crystal, space group, case, method, remark, result
monoclinic zirconium(IV) oxide, -, chlorine substitutional on oxygen paired with a niobium substitutional on zirconium, hybrid DFT (HSE06), -, binding energy (positive if they attract) (Cl_O(+1) + Nb_Zr(+1) → Cl_O–Nb_Zr(+2)) -0.16 eV; binding energy (positive if they attract) (Cl_O(+1) + Nb_Zr(0) → Cl_O–Nb_Zr(+1)) 0.23 eV; binding energy (positive if they attract) (Cl_O(+1) + Nb_Zr(-1) → Cl_O–Nb_Zr(0)) 0.73 eV; binding energy (positive if they attract) (Cl_O(0) + Nb_Zr(-1) → Cl_O–Nb_Zr(-1)) 0.58 eV; binding energy (positive if they attract) (Cl_O(-1) + Nb_Zr(-1) → Cl_O–Nb_Zr(-2)) 0.61 eV
gallium mononitride, -, carbon substitutional on nitrogen paired with fluorine in an interstitial position, hybrid DFT (HSE06), C_N–F_i(+1) can rearrange into a lower defect; the host may rearrange around C_N–F_i(+1); C_N–F_i can rearrange into a lower defect; F_i can rearrange into a lower defect, binding energy (positive if they attract) (C_N(0) + F_i(+1) → C_N–F_i(+1)) 2.18 eV
HfZrO4, Pc, "Ga on Hf's site next to Ga on Hf's site, an ordered alloy", hybrid DFT (HSE06), some electrons of Ga_Hf–Ga_Hf(-4) may be the host's own; some electrons of Ga_Hf(-3) may be the host's own; the host may rearrange around Ga_Hf(-3), binding energy (positive if they attract) (Fermi level at the conduction band's bottom) -0.50 eV